Calculated properties

According to r²SCAN, amorphous Si92O8 at 2.261 g/cm³ (remark: a learned potential made the glass) has a static relative permittivity εr of 13.882.